Compound & Method & Remark & Result \\
\hline
W$_{0.56}$N$_{0.39}$Zr$_{0.05}$ glass & DFT-r2SCAN & a learned potential made the glass & harmonic heat capacity at 500 K 0.203 J g⁻¹ K⁻¹; harmonic heat capacity at 600 K 0.208 J g⁻¹ K⁻¹ \\
Sn$_{0.29}$In$_{0.28}$Al$_{0.25}$Zn$_{0.18}$O$_{1.55}$ glass & r²SCAN+rVV10 & a learned potential made the glass & harmonic heat capacity at 500 K 0.513 J g⁻¹ K⁻¹; harmonic heat capacity at 600 K 0.531 J g⁻¹ K⁻¹ \\
silicon aluminum oxynitride glass (Al/(Si+Al) = 0.05, N/(N+O) = 0.37) & r²SCAN+rVV10 & a learned potential made the glass & harmonic heat capacity at 100 K 0.219 J g⁻¹ K⁻¹; harmonic heat capacity at 150 K 0.371 J g⁻¹ K⁻¹; harmonic heat capacity at 200 K 0.505 J g⁻¹ K⁻¹; harmonic heat capacity at 250 K 0.620 J g⁻¹ K⁻¹; harmonic heat capacity at 300 K 0.718 J g⁻¹ K⁻¹; harmonic heat capacity at 400 K 0.866 J g⁻¹ K⁻¹ \\
silicon calcium aluminum oxynitride glass (Ca/(Si+Ca+Al) = 0.22, Al/(Si+Ca+Al) = 0.21, N/(N+O) = 0.21) & r²SCAN+rVV10 & a learned potential made the glass & harmonic heat capacity at 500 K 0.941 J g⁻¹ K⁻¹; harmonic heat capacity at 600 K 0.996 J g⁻¹ K⁻¹ \\
Ge$_{0.35}$Sb$_{0.31}$Se$_{0.25}$S$_{0.09}$ glass & r²SCAN+rVV10 & a learned potential made the glass & harmonic heat capacity at 100 K 0.204 J g⁻¹ K⁻¹; harmonic heat capacity at 150 K 0.243 J g⁻¹ K⁻¹; harmonic heat capacity at 200 K 0.261 J g⁻¹ K⁻¹; harmonic heat capacity at 250 K 0.271 J g⁻¹ K⁻¹; harmonic heat capacity at 300 K 0.276 J g⁻¹ K⁻¹; harmonic heat capacity at 400 K 0.282 J g⁻¹ K⁻¹ \\
Zn$_{0.54}$In$_{0.22}$Sn$_{0.19}$Ga$_{0.05}$O$_{1.33}$ glass & r²SCAN+rVV10 & a learned potential made the glass & harmonic heat capacity at 100 K 0.196 J g⁻¹ K⁻¹; harmonic heat capacity at 150 K 0.281 J g⁻¹ K⁻¹; harmonic heat capacity at 200 K 0.345 J g⁻¹ K⁻¹; harmonic heat capacity at 250 K 0.392 J g⁻¹ K⁻¹; harmonic heat capacity at 300 K 0.425 J g⁻¹ K⁻¹; harmonic heat capacity at 400 K 0.467 J g⁻¹ K⁻¹ \\
Zr$_{0.61}$Si$_{0.39}$O$_x$ glass & r²SCAN+rVV10 & a learned potential made the glass & harmonic heat capacity at 500 K 0.645 J g⁻¹ K⁻¹; harmonic heat capacity at 600 K 0.675 J g⁻¹ K⁻¹ \\
amorphous Mo55B17Ni17Co11 & DFT-r2SCAN & a learned potential made the glass & harmonic heat capacity at 100 K 0.177 J g⁻¹ K⁻¹; harmonic heat capacity at 150 K 0.238 J g⁻¹ K⁻¹; harmonic heat capacity at 200 K 0.273 J g⁻¹ K⁻¹; harmonic heat capacity at 250 K 0.294 J g⁻¹ K⁻¹; harmonic heat capacity at 300 K 0.308 J g⁻¹ K⁻¹; harmonic heat capacity at 400 K 0.325 J g⁻¹ K⁻¹ \\
amorphous Se & r²SCAN+rVV10 & a learned potential made the glass & harmonic heat capacity at 100 K 0.231 J g⁻¹ K⁻¹; harmonic heat capacity at 150 K 0.269 J g⁻¹ K⁻¹; harmonic heat capacity at 200 K 0.287 J g⁻¹ K⁻¹; harmonic heat capacity at 250 K 0.296 J g⁻¹ K⁻¹; harmonic heat capacity at 300 K 0.302 J g⁻¹ K⁻¹; harmonic heat capacity at 400 K 0.308 J g⁻¹ K⁻¹ \\
silicon calcium oxynitride glass (Ca/(Si+Ca) = 0.23, N/(N+O) = 0.18) & r²SCAN+rVV10 & a learned potential made the glass & harmonic heat capacity at 100 K 0.260 J g⁻¹ K⁻¹; harmonic heat capacity at 150 K 0.409 J g⁻¹ K⁻¹; harmonic heat capacity at 200 K 0.533 J g⁻¹ K⁻¹; harmonic heat capacity at 250 K 0.636 J g⁻¹ K⁻¹; harmonic heat capacity at 300 K 0.721 J g⁻¹ K⁻¹; harmonic heat capacity at 400 K 0.848 J g⁻¹ K⁻¹ \\
Sb$_{0.4}$Se$_{0.38}$S$_{0.22}$ glass & r²SCAN+rVV10 & a learned potential made the glass & harmonic heat capacity at 500 K 0.285 J g⁻¹ K⁻¹; harmonic heat capacity at 600 K 0.287 J g⁻¹ K⁻¹ \\
Sn$_{0.8}$Hf$_{0.2}$O$_x$ glass & r²SCAN+rVV10 & a learned potential made the glass & harmonic heat capacity at 100 K 0.143 J g⁻¹ K⁻¹; harmonic heat capacity at 150 K 0.215 J g⁻¹ K⁻¹; harmonic heat capacity at 200 K 0.272 J g⁻¹ K⁻¹; harmonic heat capacity at 250 K 0.314 J g⁻¹ K⁻¹; harmonic heat capacity at 300 K 0.346 J g⁻¹ K⁻¹; harmonic heat capacity at 400 K 0.386 J g⁻¹ K⁻¹ \\